Simulation summary

GW (G₀W₀@PBE) run on scandium orthotantalate (ScTaO4) (Cmmm, orthorhombic) finished: calculated band gap = 4.12 eV
r2SCAN+rVV10 run on lithium chromium ruthenium oxide Li4Cr2RuO7 (P1, triclinic) finished: calculated band gap = 0.53 eV
DFT-PBEsol run on yttrium rhodium carbide YRh3C (Pm-3m, cubic), on the lattice of YRh3B finished: calculated band gap = 0.00 eV
DFT-HSE06 run on sodium hexafluorozirconate(IV) (Na2ZrF6) (P-31m, trigonal) finished: calculated band gap = 9.33 eV
DFT-r2SCAN run on TiGeSe (P4/nmm, tetragonal) finished: calculated band gap = 0.00 eV
GFN1-xTB (tight binding) run on PbSi4C2Ge3 (R3m, rhombohedral), -1.2% biaxial strain in the (0001) plane finished: calculated band gap = 0.00 eV
HSE06+D3 run on PbLa2Se4 (I-42d) finished: calculated band gap = 2.44 eV; vs expt.: PbLa2Se4 (I-43d): band gap 1.26 eV (p-type)
DFT-HSE06 run on magnesium cadmium selenide MgCd3Se4 (P-43m, cubic) finished: calculated band gap = 2.04 eV
GW (G₀W₀@PBEsol) run on zinc telluride (ZnTe) (F-43m, cubic), at 2 GPa finished: calculated band gap = 2.43 eV; vs expt.: ZnTe (F-43m) at ambient pressure: band gap 2.26 eV (298 K)
DFT-r2SCAN run on intermetallic KCd2InSn (P4/nmm, tetragonal) finished: calculated band gap = 0.00 eV
DFT-HSE06 run on Ga3Cs3As4O12 (P-43m, cubic) finished: calculated band gap = 4.50 eV
DFT-HSE06 run on radium strontium molybdenum oxide RaSrMo2O8 (P-3m1, trigonal) finished: calculated band gap = 6.11 eV